First-principles data

half-Heusler BiNiSc (F-43m), Te_Bi center by r2SCAN with HSE06 band edges => trap level Et − Ev (+/0) 0.24 eV, trap depth Ec − Et (+/0) 0.02 eV
HLiMnO5S (P2_1/c) by r2SCAN+U and HSE06 => total (electronic + ionic) dielectric constant 6.7
Mg2STe (P3m1), at 4 GPa by r2SCAN => wavenumber of the lowest-lying optical phonon at the Brillouin zone centre (negative if imaginary) 59.54 cm^-1, average lattice thermal conductivity at 300 K 9.215 W/(m K), in-plane (⊥ c) lattice thermal conductivity at 300 K 9.898 W/(m K), c-axis κ_lat at 300 K 7.850 W/(m K), directionally averaged lattice thermal conductivity at 300 K without isotope scattering 9.482 W/(m K)
palladium antimonide (PdSb2) (Fm-3m) by r2SCAN => wavenumber of the lowest-lying optical phonon at the Brillouin zone centre (negative if imaginary) 106.9 cm^-1
manganese tungsten oxide (Mn3WO6) (R-3) by r2SCAN+U => elastic modulus c15 16.4 GPa
F4H2K2Si (C2/m) by r2SCAN with spin–orbit coupling => spin-orbit-induced spin splitting in the valence band 0.00 meV, linear-in-k valence-band spin-splitting parameter 0.00 eV Å, CB spin splitting 0.00 meV, conduction-band spin-splitting constant α 0.00 eV Å
Au2MgZn (P4/mmm) by SOGGA => wavenumber of the lowest-lying optical phonon at the Brillouin zone centre (negative if imaginary) 68.28 cm^-1
Y2Au3Zn6 intermetallic (P-62m) by r2SCAN => heat of formation -0.47 eV atom⁻¹
sodium zinc sulfide (Na2Zn2S3) (C2/c), (11-1)-oriented surface by r2SCAN+rVV10 => specific surface energy 0.57 J m-2
Cd3PbSSe3 (P3m1) by PBEsol => mean atomic volume 29.5 Å^3/atom
Hf6Rh7Al16 (Fm-3m), (100) surface by r2SCAN => specific surface energy 2.08 J m-2
Ba2YMn3O8 (P4/mmm) by r2SCAN+U => heat of formation -2.73 eV atom⁻¹